Computed values

## SmPd2Ge2 (space group I4/mmm)
r²SCAN results
Bader volume averaged over Sm sites: 18.9 Å3
Bader volume averaged over Pd sites: 19.0 Å3
Bader volume averaged over Ge sites: 17.9 Å3

## Th$_2$Tl (space group I4/mcm, no. 140)
r²SCAN results
Th 6d PDOS per atom integrated over occupied states: 2.9
occupied Th 6d band center relative to the Fermi level: -1.19 eV
Th 5f PDOS per atom integrated over occupied states: 0.3
occupied Th 5f band center relative to the Fermi level: -0.81 eV
Tl 6s PDOS per atom integrated over occupied states: 1.2
occupied Tl 6s band center relative to the Fermi level: -6.79 eV